First-principles data

Q: What does r²SCAN+rVV10 give for Al3CoTe (space group No. 129)?
A: The unit cell volume (Z = 2) is 194.7 Å³.

Q: What does PET-OMat-S (machine-learned potential) give for Y4P3N (space group Pm-3m)?
A: The unit cell volume (8 atoms) is 168.0 Å³.